r2SCAN run on As4O8Zr7 in P-1 finished: volume of the conventional unit cell (19 atoms) = 318.9 Å³
PET-OMat-S (machine-learned potential) run on Ba2O6RuTi in I4/mmm finished: unit cell volume = 263.0 Å³, number of atoms in the cell = 20
SevenNet-0 (machine-learned potential) run on CsF6InRbSc in F-43m finished: volume of the conventional unit cell = 826.2 Å³, number of formula units Z = 4
r2SCAN+rVV10 run on rosiaite-type NiSb2O6 in P-31m finished: unit cell volume = 101.3 Å³, number of formula units Z = 1
r2SCAN+rVV10 run on BiXeF7 in P21/c finished: unit cell volume = 604.4 Å³, number of atoms in the cell = 36, volume per atom = 16.79 Å³
r2SCANh run on sillenite-type Bi12GeO20 finished: unit cell volume (66 atoms) = 1052 Å³, volume per atom = 15.94 Å³
r2SCAN run on CoPtSi4 in R-3m finished: unit cell volume (hexagonal axes) = 509.6 Å³, number of atoms in the cell = 36
HSE06 run on GaIn3N4 in Cm finished: volume of the conventional unit cell = 229.9 Å³, number of formula units Z = 2
r2SCAN+U run on NiO6Sc3 in R3 finished: cell volume (hexagonal axes, Z = 6) = 664.8 Å³
BLYP+D3(BJ) run on AlAs5Ga3Tl in R3m finished: unit cell volume (hexagonal axes) = 741.4 Å³, number of atoms in the cell = 30
r2SCAN run on CdMgPt3Si in R3m finished: volume of the conventional unit cell (hexagonal axes, 18 atoms) = 294.0 Å³
PET-OMAD-S+D3(BJ) (machine-learned potential) run on MgAl2O4 in Imma finished: unit cell volume = 257.7 Å³, number of formula units Z = 4
SG4 run on AsSbSnZn in Cc finished: unit-cell volume (16 atoms) = 444.3 Å³
PBEsol run on GaIn2SeTe2 in Immm finished: unit cell volume (12 atoms) = 314.9 Å³
HSE06 run on Cd5SSe2Te2 in R3m finished: unit cell volume (hexagonal axes) = 732.2 Å³, number of formula units Z = 3
MACE-MPA-0 (machine-learned potential) run on ordered Mg0.25Cd0.75Se0.75Te0.25 in P3m1 finished: cell volume = 248.7 Å³, number of atoms in the cell = 8
PBE run on SiTi in Cmmm finished: volume of the conventional unit cell (4 atoms) = 58.39 Å³
r2SCAN run on Ca4ClHN2 in R-3m finished: unit cell volume (hexagonal axes, 24 atoms) = 418.6 Å³
r2SCAN run on Au5C5Ti4V2 in P63/mmc finished: cell volume V (32 atoms) = 404.5 Å³
r2SCAN run on GaRu6Sn4Zn in P6/mmm (remark: doubtful) finished: cell volume = 228.2 Å³, number of atoms in the cell = 12
PET-OMat-S (machine-learned potential) run on Cl6CuNiTl2 in P-3m1 finished: unit cell volume = 248.2 Å³, number of formula units Z = 1, volume per atom = 24.82 Å³
MS-B86bl run on AlIrO4 in I41md finished: unit cell volume (24 atoms) = 238.6 Å³
PBEsol run on A15 SiV3 in Pm-3n finished: conventional cell volume (8 atoms) = 100.6 Å³
PBE run on NiSiV in F-43m finished: cell volume = 164.7 Å³, number of atoms in the cell = 12, volume per atom = 13.72 Å³